Simulation summary

We ran PBEsol+DMFT on Ni2HfSi2 [#139] (uniaxial strain ∥ [100]: +1.5%) and found that its electronic specific heat coefficient is 5.640 mJ/(mol K²).
When V2Se3 [#167] is calculated with PBEsol+DMFT (remark: not the ground state), the electronic specific heat coefficient is 27.025 mJ/(mol K²).
We ran PBEsol+DMFT on Na2NiZnO4 [P2/m] and found that its electronic specific heat coefficient is 12.448 mJ/(mol K²).
We ran PBEsol+DMFT on Hf2TiGe2 [P4/mbm] and found that its electronic specific heat coefficient is 11.100 mJ/(mol K²).
When Nb2C3 [#63] (with the lattice vectors of Nb2B3) is calculated with PBEsol+DMFT, the electronic specific heat coefficient is 5.285 mJ/(mol K²).
We ran PBEsol+DMFT on Ti2TaVN2 [P4mm] and found that its electronic specific heat coefficient is 10.332 mJ/(mol K²).
We ran PBEsol+DMFT on CaCo2Si2 [I4/mmm] and found that its electronic specific heat coefficient is 5.535 mJ/(mol K²).
We ran PBEsol+DMFT on TiHfN2 [#141] and found that its electronic specific heat coefficient is 4.216 mJ/(mol K²).
When a SnRh3(111) slab [#221] (6.8-Å-thick slab) is calculated with PBEsol+DMFT, the electronic specific heat coefficient is 10.136 mJ/(mol K²).
We ran PBEsol+DMFT on 1T-TiTe2 [P-3m1] (+1% uniaxial strain along [11-20], other dimensions held) and found that its electronic specific heat coefficient is 3.771 mJ/(mol K²).
When a CrHfN(100) slab [#129] (9.3-Å-thick slab) is calculated with PBEsol+DMFT, the electronic specific heat coefficient is 12.198 mJ/(mol K²).
We ran PBEsol+DMFT on TaW2Ru [Fm-3m] (on the lattice of TaW2Ag) and found that its electronic specific heat coefficient is 9.048 mJ/(mol K²).